First-principles data

At the r²SCAN+rVV10 level, iron tantalum telluride (Fe2TaTe3) (P2_1/m, monoclinic) shows a net magnetic moment of 0.79 μB per atom.

According to DFT (r2SCAN), calcium copper zinc phosphide (Ca2CuZn2P3) (P6_3/mmc, hexagonal) (calculated at 300 K) has a lattice thermal conductivity (a) of 6.6 W/(m K), a lattice thermal conductivity (b) of 6.6 W/(m K) and a lattice thermal conductivity (c) of 3.4 W/(m K).

At the r²SCAN with the coupling to phonons level, Nb4AlC2 (Cmcm) shows a Sommerfeld coefficient γ in r2SCAN, with any correction for spin-orbit coupling of 10.24 mJ/(mol K²).

At the DFT (r2SCAN) level, a dilute Co solute in ruthenium iridium oxide (RuIr3O8) (Immm, orthorhombic) (remark: it replaces Ru; with a chemical potential of -1.47 eV for the replaced atom) shows a heat of solution from its element of -1.36 eV.

Experimentally, ZnP2 (β, monoclinic, P21/c) has a density of 3.55 g/cm³. According to DFT (r2SCAN), ZnP2 (Pna21) has an energy above hull of 0.0 meV/atom, a cohesive energy of 3.08 eV/atom and a density of 3.58 g/cm³.

At the r²SCAN+SOC level, electrons in HoWO4Cl (C2/m, monoclinic) shows a Seebeck coefficient at 300 K (doping 1e+18 per cm³) of -535 μV/K, a Seebeck coefficient at 300 K (doping 1e+19 per cm³) of -338 μV/K, a Seebeck coefficient at 300 K (doping 1e+20 per cm³) of -156 μV/K and a Seebeck coefficient at 300 K (doping 1e+21 per cm³) of -38 μV/K.

At the DFT-PBEsol level, Cs4Pd2Te3Se (Cmc2_1, orthorhombic) (ordering with Cm symmetry, 50% of pairs unlike) shows a static dielectric constant of 11.5.

At the DFT (r2SCAN) level, intermetallic DyMgCo (Cmcm, orthorhombic) shows a density of 6.28 g/cm³, an energy above competing phases of 0 meV/atom and a states at Fermi level of 0.44 per eV per atom.

According to DFT (r2SCAN), intermetallic La2Ir7 (P6_3/mmc, hexagonal) has a formation energy of -0.50 eV per atom.

At the r²SCAN+rVV10 level, cesium chromium tin selenide (CsCrSnSe4) (Pm, monoclinic) shows an energy above hull of 0.0 meV/atom, a cohesive energy of 3.57 eV/atom, a density of 4.84 g/cm³ and a formation energy with spin-orbit coupling of -0.884 eV/atom.

At the r²SCAN+rVV10 and r²SCAN level, BaLaAgTe2Se (Cmcm, orthorhombic) shows an electron Frohlich coupling of 1.37, an electron polaron binding of 27 meV, an electron polaron mass of 0.76 m_e, a hole Frohlich coupling of 1.32, a hole polaron binding of 26 meV and a hole polaron mass of 0.68 m_e.

At the DFT (r2SCAN) level, nickel rhodium germanide (Ni15RhGe4) (P4/mmm, tetragonal) shows a resistivity times mean free path along worst axis of 37.4 ×10⁻¹⁶ Ω m² and a spin polarisation of current of 23 %.

At the DFT (r2SCAN) level, potassium silver copper fluoride (K2AgCu3F12) (Cm, monoclinic) shows a nearest neighbours (Cu–F) of 1.83 Å, a nearest neighbours (Ag–F) of 2.11 Å and a nearest neighbours (K–F) of 2.50 Å.

According to DFT (r2SCAN), InGaSiF6 (P3m1, trigonal) has an electronic permittivity of 2.86, a refractive index of 1.69, a birefringence of 0.045, a reflectance below the gap of 0.066, an electronic polarisability of 12.6 Å³ per formula unit and a highest polar longitudinal frequency of 775 cm-1.

At the r²SCAN+rVV10 level, Pd(001)/NaF(110) (rock salt type) (remark: this method failed a lab check: a work of adhesion's change between two substrates) shows a work of separation of 0.72 J/m², a work of adhesion (at most twice the metal's surface energy) of 0.72 J/m² and a contact angle of 131 degrees.

At the r²SCAN+SOC level, lutetium yttrium vanadium oxide (LuYV2O8) (I-4m2, tetragonal) shows a valence spin splitting of 0.00 meV and a conduction spin splitting of 0.00 meV.